When BeZnTeS (Cm) is calculated with r²SCAN, the unit-cell volume is 334.8 Å³, the number of formula units Z is 4 and the volume per atom is 20.93 Å³.